DFT results

As measured, BN (phase not stated) has a heat capacity of 19.7 J/(mol K) (298.15 K). a learned potential, quasi-harmonic to first order, at constant pressure, on a structure that the potential relaxed and DFT didn't gives BN [No. 136] a heat capacity at constant pressure at 300 K by a learned potential of 18.8 J/(mol K).
a learned potential, quasi-harmonic to first order, at constant pressure, without any electrons' part, on a structure that the potential relaxed and DFT didn't predicts that CoMnAs [No. 216] has a heat capacity at constant pressure at 300 K by a learned potential of 70.2 J/(mol K).
a learned potential, quasi-harmonic to first order, at constant pressure, without any electrons' part, on a structure that the potential relaxed and DFT didn't predicts that MoV₂Ti₃B₁₂ [No. 191] has a heat capacity at constant pressure at 300 K by a learned potential of 274 J/(mol K).
a learned potential, quasi-harmonic to first order, at constant pressure, without any electrons' part, on a structure that the potential relaxed and DFT didn't predicts that Mg3ZrNi8Ga3Ge [Pm-3m] has a heat capacity at constant pressure at 300 K by a learned potential of 384 J/(mol K).
a learned potential, quasi-harmonic to first order, at constant pressure, without any electrons' part, on a structure that the potential relaxed and DFT didn't predicts that Mg₃ScB₈ [No. 191] has a heat capacity at constant pressure at 300 K by a learned potential of 193 J/(mol K).
Experimentally, Al2MgO4 (Fd-3m) has a heat capacity of 115 J/(mol K) (spinel, 298 K). a learned potential, quasi-harmonic to first order, at constant pressure, without any electrons' part, on a structure that the potential relaxed and DFT didn't gives normal spinel Al₂MgO₄ a heat capacity at constant pressure at 300 K by a learned potential of 114.8 J/(mol K).
a learned potential, quasi-harmonic to first order, at constant pressure, without any electrons' part, on a structure that the potential relaxed and DFT didn't predicts that Ni₆Li₁₃Ge₅O₂₁F₃ [No. 8] has a heat capacity at constant pressure at 300 K by a learned potential of 917 J/(mol K).
a learned potential, quasi-harmonic to first order, at constant pressure, without any electrons' part, on a structure that the potential relaxed and DFT didn't gives perovskite FeCaO₃ [No. 62] a heat capacity at constant pressure at 300 K by a learned potential of 105.5 J/(mol K).
a learned potential, quasi-harmonic to first order, at constant pressure, without any electrons' part, on a structure that the potential relaxed and DFT didn't gives SnCu [No. 194] a heat capacity at constant pressure at 300 K by a learned potential of 49.6 J/(mol K).
a learned potential, quasi-harmonic to first order, at constant pressure, on a structure that the potential relaxed and DFT didn't gives CdNi [No. 227] a heat capacity at constant pressure at 300 K by a learned potential of 49.0 J/(mol K).
a learned potential, quasi-harmonic to first order, at constant pressure, on a structure that the potential relaxed and DFT didn't gives SmBi3Cr4O12 [Pm] a heat capacity at constant pressure at 300 K by a learned potential of 402 J/(mol K).
In experiments on ZrSiO4 (I41/amd), the heat capacity is 101 J/(mol K) (zircon). a learned potential, quasi-harmonic to first order, at constant pressure, on a structure that the potential relaxed and DFT didn't predicts that ZrSiO₄ [No. 141] has a heat capacity at constant pressure at 300 K by a learned potential of 98.4 J/(mol K).
a learned potential, quasi-harmonic to first order, at constant pressure, without any electrons' part, on a structure that the potential relaxed and DFT didn't predicts that Re₆Ca₄O₁₉ [No. 197] has a heat capacity at constant pressure at 300 K by a learned potential of 557 J/(mol K).
a learned potential, quasi-harmonic to first order, at constant pressure, without any electrons' part, on a structure that the potential relaxed and DFT didn't gives Ga₂Mg₃La [No. 12] a heat capacity at constant pressure at 300 K by a learned potential of 144.0 J/(mol K).
a learned potential, quasi-harmonic to first order, at constant pressure, on a structure that the potential relaxed and DFT didn't gives Na6Fe2ClO8F [Fm-3m] a heat capacity at constant pressure at 300 K by a learned potential of 376 J/(mol K).
a learned potential, quasi-harmonic to first order, at constant pressure, without any electrons' part, on a structure that the potential relaxed and DFT didn't predicts that PON [No. 148] has a heat capacity at constant pressure at 300 K by a learned potential of 40.8 J/(mol K).
a learned potential, quasi-harmonic to first order, at constant pressure, without any electrons' part, on a structure that the potential relaxed and DFT didn't gives Zr₄NaSe₈ [No. 166] a heat capacity at constant pressure at 300 K by a learned potential of 312 J/(mol K).
a learned potential, quasi-harmonic to first order, at constant pressure, without any electrons' part, on a structure that the potential relaxed and DFT didn't predicts that YMoN3 [C2/c] has a heat capacity at constant pressure at 300 K by a learned potential of 92.0 J/(mol K).
a learned potential, quasi-harmonic to first order, at constant pressure, without any electrons' part, on a structure that the potential relaxed and DFT didn't gives Hf₃CaB₈ [No. 191] a heat capacity at constant pressure at 300 K by a learned potential of 199 J/(mol K).
a learned potential, quasi-harmonic to first order, at constant pressure, without any electrons' part, on a structure that the potential relaxed and DFT didn't predicts that Ti4ON4 [I4/m] has a heat capacity at constant pressure at 300 K by a learned potential of 162.9 J/(mol K).
In experiments on AuMg (Pm-3m), the heat capacity is 49.8 J/(mol K) (290 to 373 K, mean over 17-100 C). a learned potential, quasi-harmonic to first order, at constant pressure, without any electrons' part, on a structure that the potential relaxed and DFT didn't predicts that AuMg [No. 141] has a heat capacity at constant pressure at 300 K by a learned potential of 49.2 J/(mol K).
a learned potential, quasi-harmonic to first order, at constant pressure, without any electrons' part, on a structure that the potential relaxed and DFT didn't gives Al₂GeTe [No. 122] a heat capacity at constant pressure at 300 K by a learned potential of 90.4 J/(mol K).
a learned potential, quasi-harmonic to first order, at constant pressure, on a structure that the potential relaxed and DFT didn't predicts that vaterite-type TbBO₃ [No. 15] has a heat capacity at constant pressure at 300 K by a learned potential of 79.5 J/(mol K).
a learned potential, quasi-harmonic to first order, at constant pressure, without any electrons' part, on a structure that the potential relaxed and DFT didn't gives La₃Se₄ [No. 220] a heat capacity at constant pressure at 300 K by a learned potential of 175.0 J/(mol K).